Simulation summary

Compound & Symmetry & Theory & Volume of the unit cell [Å³] & Number of formula units Z \\
\hline
MgZn2Br6 & P-3m1 & DFT (PBE) & 292.3 & 1 \\
Rh3YC & Pm-3m & revPBE+U & 73.58 & 1 \\